{"compound": "Ho3NTe3", "space_group": "P21/c", "method": "r²SCAN+rVV10", "electron effective mass m* [m_0]": 1.10}
{"compound": "AlGaCa2O5", "space_group": "Ima2", "system": "hole carriers", "method": "r²SCAN + SOC", "S at carrier concentration 1e+18 cm⁻³ and T = 900 K [μV K⁻¹]": 695, "S at carrier concentration 1e+19 cm⁻³ and T = 900 K [μV K⁻¹]": 497, "S at carrier concentration 1e+20 cm⁻³ and T = 900 K [μV K⁻¹]": 299, "S at carrier concentration 1e+21 cm⁻³ and T = 900 K [μV K⁻¹]": 115}
{"compound": "Cu6TiO8", "space_group": "I422", "method": "DFT (r2SCAN)", "maximum atomic magnetic moment μ_max [Bohr magnetons]": 0.53, "magnetization [T]": 0.00, "energy of the lowest non-ferromagnetic order relative to the ferromagnetic state [meV per magnetic atom]": -90}
{"compound": "2H-WS2", "space_group": "P63/mmc", "system": "at 300 K", "method": "r²SCAN+rVV10", "lattice thermal conductivity (kL) [W m⁻¹ K⁻¹]": 130, "κL (isotopically pure) [W m⁻¹ K⁻¹]": 170, "lattice thermal conductivity κL for 100 nm grains [W m⁻¹ K⁻¹]": 31, "lattice contribution to the thermal diffusivity [mm²/s]": 69, "isochoric volumetric heat capacity [MJ/(m³ K)]": 1.91, "Cv-weighted anharmonic phonon linewidth as % of frequency": 0.15, "measured": "thermal conductivity = 53 W/(m K) (bilayer)"}
{"compound": "MoW3V2O17", "space_group": "P-1", "method": "DFT (r2SCAN)", "B0 [GPa]": 40}
{"compound": "crystalline Ta3HfN4 on a-ZrO2, with 7 O/nm² at the interface", "method": "DFT (r2SCAN)", "remark": "a learned potential made the glass; this method failed its lab check", "EWF [eV]": 4.599}
{"compound": "Cs2CuAs", "space_group": "Cmcm", "method": "r²SCAN+rVV10", "b-axis electron effective mass [m_0]": 0.31, "electron effective mass me* along the a direction [m_0]": 0.51, "electron effective mass along c [m_0]": 0.52}
{"compound": "Al4RuFe", "space_group": "Cmmm", "method": "DFT (r2SCAN)", "V/N [Å3/atom]": 13.1}
{"compound": "K3YBi2Te6", "space_group": "C2/m", "method": "r²SCAN+rVV10", "3p orbital population per K atom (occupied states)": 6.0, "occupied K 3p band center relative to the valence band maximum [eV]": -13.57, "4d orbital population per Y atom (occupied states)": 1.8, "6s orbital population per Bi atom (occupied states)": 2.0, "occupied Bi 6s band center relative to the valence band maximum [eV]": -10.15, "6p orbital population per Bi atom (occupied states)": 2.5}
{"compound": "ZnIr2Zr2", "space_group": "Immm", "method": "DFT (r2SCAN)", "plasma frequency ωp [eV]": 3.93, "√⟨v_F²⟩ [×10⁵ m/s]": 3.50, "interconnect figure of merit ρλ [×10⁻¹⁶ Ω m²]": 12.7, "smallest principal plasma frequency [eV]": 3.05, "plasma frequency along the direction where it is highest [eV]": 4.85, "electrical resistivity times electron mean free path (ρ·λ) for transport along the best axis [×10⁻¹⁶ Ω m²]": 8.96}
{"compound": "Ba2Ca2Cu3O8", "space_group": "I4/mmm", "method": "DFT (r2SCAN)", "modulus of rigidity [GPa]": 58, "Young's modulus [GPa]": 148}
{"compound": "Ta4Mo3", "space_group": "C2/m", "method": "DFT (r2SCAN)", "nearest-neighbour Mo–Mo distance [angstrom]": 2.73, "dNN(Ta–Mo) [angstrom]": 2.75}
{"compound": "AlFe6Y12", "space_group": "Im-3", "method": "DFT (r2SCAN)", "C11 [GPa]": 87.2, "C12 [GPa]": 37.5, "C44 [GPa]": 31.0}
{"compound": "amorphous HfAl2O5", "system": "La on Hf's site, mean over sites", "method": "hybrid DFT (HSE06)", "remark": "this method missed its lab check; a learned potential made the glass", "Et − EV, vertical transition 0 → -1 [eV]": 2.59, "0 → -1 charge transition level below the conduction band bottom, atoms fixed in the relaxed structure of charge state 0 [eV]": 3.11}
{"compound": "amorphous Sb39Te14Se28S19 (at.%)", "method": "r²SCAN+rVV10", "remark": "a learned potential made the glass; this method failed its lab check; its conductivities tend to be low", "Allen–Feldman thermal conductivity κAF at T = 100 K [W m⁻¹ K⁻¹]": 0.155, "Allen–Feldman thermal conductivity κAF at T = 150 K [W m⁻¹ K⁻¹]": 0.165, "Allen–Feldman thermal conductivity κAF at T = 200 K [W m⁻¹ K⁻¹]": 0.169, "Allen–Feldman thermal conductivity κAF at T = 250 K [W m⁻¹ K⁻¹]": 0.171, "Allen–Feldman thermal conductivity κAF at T = 400 K [W m⁻¹ K⁻¹]": 0.173, "Allen–Feldman thermal conductivity κAF at T = 500 K [W m⁻¹ K⁻¹]": 0.174}
{"compound": "Ga3MgSr4", "space_group": "Pmm2", "method": "DFT (r2SCAN)", "E_hull [meV/atom]": 71, "E_coh per atom [eV atom⁻¹]": 2.51, "volumetric mass density [g/cm^3]": 3.64}
{"compound": "NZP-type SrZr4P6O24", "system": "aluminum incorporated on the zirconium sublattice, site 6c at 0 0 0.15, in the growth that favours it most", "method": "r²SCAN with HSE06 band edges", "remark": "further charges may be stable", "formation energy with the Fermi level at midgap [eV]": 0.21}
{"compound": "P6/mmm YGa2(10-11) on Pnma SrSnO3(001)", "method": "r²SCAN+rVV10", "minimum atom–atom distance between film and substrate [angstrom]": 1.90, "interface dipole [eV]": -0.337}
{"compound": "ordered Mg0.5Zn0.5PbBr4", "space_group": "C2/m", "method": "r²SCAN+D3(BJ)", "hole conductivity effective mass (directional harmonic mean) [m_0]": 0.876, "largest normal-mode wavenumber at the simulation cell's Brillouin-zone center [cm⁻¹]": 226.1, "excess enthalpy over a mechanical mixture of P2/m MgPbBr4 and P2/m ZnPbBr4 [meV/atom]": 0.740}
{"compound": "ordered Mg0.75Hg0.25Se", "space_group": "P-43m", "system": "magnesium self-interstitial, in the growth that favours it most", "method": "r²SCAN+rVV10 with HSE06 band edges", "remark": "further charges may be stable", "defect formation energy ΔHD,q (q = +2, EF = EV) [eV]": -1.12, "defect formation energy ΔHD,q (q = 0, EF = EV) [eV]": 3.17}
{"compound": "distorted perovskite strontium hafnium sulfide", "system": "strontium-on-hafnium antisite", "method": "r²SCAN with HSE06 band edges", "remark": "further charges may be stable", "(2−/0) defect level above the top of the valence band [eV]": 0.88, "(2−/0) defect level below the bottom of the conduction band [eV]": 1.44}
{"compound": "Ga4MnZnSe8", "space_group": "C2", "method": "r²SCAN+rVV10 and PBEsol+U", "maximum longitudinal piezoelectric coefficient e33* [C/m²]": 0.10, "maximum longitudinal piezoelectric strain constant [pC/N]": 1.4, "largest shear component of the piezoelectric strain tensor [pC/N]": 3.3, "absolute value of the hydrostatic piezoelectric charge coefficient [pC/N]": 0.0, "max. longitudinal piezo voltage constant g [mV m/N]": 15.0, "maximum thickness-mode electromechanical coupling coefficient k_t² [%]": 0.1}
{"compound": "LiSrAl3N4 (strontium lithium aluminum nitride)", "space_group": "P-1", "method": "hybrid DFT (HSE06)", "electronic contribution to the dielectric constant": 4.48, "refractive index": 2.12, "birefringence": 0.052, "sub-bandgap reflectance": 0.128, "optical polarizability [Å³ per formula unit]": 13.2}
{"compound": "ordered AlP0.25As0.25Sb0.5", "space_group": "R3m", "method": "DFT (r2SCAN)", "V/N [Å3/atom]": 25.4}